According to r²SCAN, Ni₆Zr₂Si (C2/m) has a nearest neighbours (Ni–Si) of 2.32 Å, a nearest neighbours (Ni–Ni) of 2.38 Å and a nearest neighbours (Zr–Ni) of 2.70 Å.

At the r2SCAN+rVV10 level, PS2 (P21) shows a nearest neighbours (S–S) of 2.07 Å and a nearest neighbours (P–S) of 2.12 Å.

According to r²SCAN, Sm₄NdN₅ (I4) has a nearest neighbours (Sm–N) of 2.49 Å and a nearest neighbours (Nd–N) of 2.51 Å.

At the r²SCAN level, Ni4ZnAl3 (P4/mmm) shows a nearest neighbours (Ni–Al) of 2.45 Å and a nearest neighbours (Ni–Zn) of 2.49 Å.

At the r²SCAN level, Al₅Zn₃Ba₂ (Ibam) shows a nearest neighbours (Zn–Al) of 2.66 Å and a nearest neighbours (Ba–Zn) of 3.39 Å.

At the r2SCAN+rVV10 level, PdSrSb₃ (Pbcm) shows a nearest neighbours (Pd–Sb) of 2.75 Å, a nearest neighbours (Sb–Sb) of 3.01 Å and a nearest neighbours (Sr–Sb) of 3.34 Å.

At the r2SCAN+rVV10 level, LaCs₃P₂S₈ (P2₁) shows a nearest neighbours (P–S) of 2.01 Å, a nearest neighbours (La–S) of 2.93 Å and a nearest neighbours (Cs–S) of 3.44 Å.

At the r²SCAN level, Zn₅Sr₂Si (Cmcm) shows a nearest neighbours (Zn–Si) of 2.50 Å, a nearest neighbours (Zn–Zn) of 2.53 Å and a nearest neighbours (Sr–Zn) of 3.17 Å.

At the r²SCAN level, Au₆Ca (C2/c) shows a nearest neighbours (Au–Au) of 2.76 Å and a nearest neighbours (Ca–Au) of 3.13 Å.

According to r²SCAN, Ag₃SrS₃ (R3̄) has a nearest neighbours (Ag–S) of 2.53 Å and a nearest neighbours (Sr–S) of 3.00 Å.

According to r2SCAN+rVV10, NbTe₃ (P2₁/m) has a nearest neighbours (Te–Te) of 2.78 Å and a nearest neighbours (Nb–Te) of 2.84 Å.

At the r2SCAN+rVV10 level, La₃CI₅ (P1̄) shows a nearest neighbours (C–C) of 1.40 Å, a nearest neighbours (La–C) of 2.37 Å and a nearest neighbours (La–I) of 3.13 Å.